First-principles data

TiPt5Sb (titanium platinum antimonide) (space group P4/mmm) / r2SCAN / shear modulus 59.1 GPa / Young's modulus 161 GPa / Poisson ratio 0.36 / density 16 g/cm³ / hydrostatic bulk modulus 199 GPa / universal anisotropy index 0.86
Eu-Pd-In compound EuPdIn2 (space group Cmcm), (001) face, outermost layer In, subsurface EuPd / r2SCAN / work function 4.09 eV
Gd2Ge2O7 (space group C2/m) / r2SCAN / hole mass (at 26° from a) 1.7 m_e / hole mass (at 26° from the normal to the ab plane) 5.6 m_e / hole mass (along b) 10 m_e
Ta contact on CdZnTe2(001) / r2SCAN / interface energy 0.882 J/m²